DFT results

Q: What does r²SCAN give for a (0 1 1)-oriented Cu2Mo4O13 surface [P-1]?
A: The γ_surf is 0.29 J/m².

Task: estimate the r2SCAN+rVV10 result for Cu2CrS4 [P-42m].
Answer: rms displacement of Cu along c at 298 K 0.142 Å, rms displacement of Cu perpendicular to c at 298 K 0.106 Å, rms displacement of Cr along c at 298 K 0.106 Å, rms displacement of Cr perpendicular to c at 298 K 0.081 Å, rms displacement of S along c at 298 K 0.122 Å and rms displacement of S perpendicular to c at 298 K 0.107 Å

Q: What does r²SCAN give for Ti6P2O [C2/m] (remark: metallic, and in good metals electrons carry most of the heat)?
A: The B/G ratio is 1.76, the v_l is 7.81 km/s, the v_t is 4.44 km/s, the mean sound velocity v_m is 4.94 km/s, the θ_D is 613 K and the minimum lattice thermal conductivity κ_min is 1.6 W m⁻¹ K⁻¹.

Task: estimate the Boltzmann equation in PET-MAD, on a structure that the potential relaxed and DFT didn't result for ZnGa2GeP4 [I-42m] (temperature: 300).
Answer: relative coherence contribution to the lattice thermal conductivity at 300 K (BTE, machine-learned potential) 0.00 %, proportion of heat-carrying phonon scattering due to 4-phonon interactions at 300 K (Peierls-Boltzmann equation, machine-learning force field) 13.0 %, phonon mean free path at 50% cumulative lattice thermal conductivity at 300 K (BTE, machine-learning potential) 501.6 nm, κ_L along a at 300 K (MLIP, BTE) 49.71 W m⁻¹ K⁻¹, phononic thermal conductivity κ_ph parallel to the crystallographic b axis at 300 K from the BTE with a machine learning potential (MLP) 49.71 W m⁻¹ K⁻¹ and lattice thermal conductivity κ_L in the c direction at 300 K from the phonon BTE with a machine learning interatomic potential 47.89 W m⁻¹ K⁻¹

Q: What does r²SCAN give for BaPd2Cu3 [P6/mmm]?
A: The reflectivity at 450 nm is 49 %, the reflectivity at 550 nm is 49 %, the reflectivity at 633 nm is 52 % and the reflectivity at 650 nm is 53 %.

Task: estimate the HSE06 + spin-orbit coupling result for free carriers (electrons) in Hg2GeSe4 [I-4].
Answer: S (900 K, doping 1e+18 cm⁻³) -370 μV K⁻¹, S (900 K, doping 1e+19 cm⁻³) -187 μV K⁻¹ and S (900 K, doping 1e+20 cm⁻³) -71 μV K⁻¹

Task: estimate the r²SCAN result for the C 1s core level of Y2B3C2 [Cmmm] (reference: graphite, in space group 194).
Answer: XPS binding energy referenced to E_F 282.19 eV, core-level shift -2.21 eV, core-level shift excluding final-state screening -1.24 eV and final-state screening contribution to the chemical shift -0.97 eV

Q: What does r²SCAN give for RuTa2O7F [Cmmm]?
A: The CBM effective mass is 6.30 m_e.